| Crystal | Space group | Theory | Result |
|---|---|---|---|
| YNi2Si | Pnma | DFT-r2SCAN | EFG Vzz (Y) 6.15 ×10²¹ V/m²; electric field gradient asymmetry η at the yttrium nucleus 0.40; EFG Vzz (Ni) -2.32 ×10²¹ V/m²; electric field gradient asymmetry η at the nickel nucleus 0.51; Ni quadrupolar coupling constant CQ (absolute value) 9.08 MHz; maximum nickel nuclear quadrupole resonance (NQR) frequency 4.74 MHz |
| La2NiGa12 | P4/nbm | DFT-r2SCAN | EFG Vzz (La) -1.42 ×10²¹ V/m²; electric field gradient asymmetry η at the lanthanum nucleus 0.38; La quadrupolar coupling constant CQ (absolute value) 7.08 MHz; maximum lanthanum nuclear quadrupole resonance (NQR) frequency 1.49 MHz; EFG Vzz (Ni) -1.88 ×10²¹ V/m²; electric field gradient asymmetry η at the nickel nucleus 0.00 |
| CaEu(CN2)Cl2 | Cm | DFT-r2SCAN | EFG Vzz (Ca) 1.27 ×10²¹ V/m²; electric field gradient asymmetry η at the calcium nucleus 0.82; Ca quadrupolar coupling constant CQ (absolute value) 1.25 MHz; maximum calcium nuclear quadrupole resonance (NQR) frequency 0.249 MHz; EFG Vzz (Eu) 4.29 ×10²¹ V/m²; electric field gradient asymmetry η at the europium nucleus 0.04 |
| KAgLa2Br8 | P2/m | r²SCAN+rVV10 | EFG Vzz (La) 8.37 ×10²¹ V/m²; electric field gradient asymmetry η at the lanthanum nucleus 0.91; La quadrupolar coupling constant CQ (absolute value) 41.7 MHz; maximum lanthanum nuclear quadrupole resonance (NQR) frequency 8.15 MHz |
| K(NH3)2S | C2/c | r²SCAN+rVV10 | EFG Vzz (K) -1.71 ×10²¹ V/m²; electric field gradient asymmetry η at the potassium nucleus 0.79; K quadrupolar coupling constant CQ (absolute value) 2.50 MHz; maximum potassium nuclear quadrupole resonance (NQR) frequency 1.37 MHz; EFG Vzz (N) -7.32 ×10²¹ V/m²; electric field gradient asymmetry η at the nitrogen nucleus 0.13 |
| Ir3InB | Pm-3m | DFT-r2SCAN | EFG Vzz (In) 0.00 ×10²¹ V/m²; EFG Vzz (B) 0.00 ×10²¹ V/m² |
| Zr4AlSi | P4/mcc | DFT-r2SCAN | EFG Vzz (Zr) 7.69 ×10²¹ V/m²; electric field gradient asymmetry η at the zirconium nucleus 0.19; Zr quadrupolar coupling constant CQ (absolute value) 32.7 MHz; maximum zirconium nuclear quadrupole resonance (NQR) frequency 9.75 MHz; EFG Vzz (Al) 1.20 ×10²¹ V/m²; electric field gradient asymmetry η at the aluminum nucleus 0.00 |
| BaCoRuO5 | P-1 | r²SCAN+U | EFG Vzz (Ba) -6.52 ×10²¹ V/m²; electric field gradient asymmetry η at the barium nucleus 0.60; Ba quadrupolar coupling constant CQ (absolute value) 37.2 MHz; maximum barium nuclear quadrupole resonance (NQR) frequency 19.7 MHz; EFG Vzz (Co) -13.0 ×10²¹ V/m²; electric field gradient asymmetry η at the cobalt nucleus 0.45 |
| K4P2O7 | P63/mmc | DFT-r2SCAN | EFG Vzz (P) 7.46 ×10²¹ V/m²; electric field gradient asymmetry η at the phosphorus nucleus 0.00 |
| K2Nb3Cl9 | C2/m | r²SCAN+rVV10 | EFG Vzz (K) 1.35 ×10²¹ V/m²; electric field gradient asymmetry η at the potassium nucleus 0.95; K quadrupolar coupling constant CQ (absolute value) 1.97 MHz; maximum potassium nuclear quadrupole resonance (NQR) frequency 1.12 MHz |
| K2Li3GaO4 | P21/c | DFT-r2SCAN | EFG Vzz (Ga) 3.04 ×10²¹ V/m²; electric field gradient asymmetry η at the gallium nucleus 0.33; Ga quadrupolar coupling constant CQ (absolute value) 12.6 MHz; maximum gallium nuclear quadrupole resonance (NQR) frequency 6.39 MHz |
| Pd2Si | Pnma | DFT-r2SCAN | EFG Vzz (Si) -1.50 ×10²¹ V/m²; electric field gradient asymmetry η at the silicon nucleus 0.29 |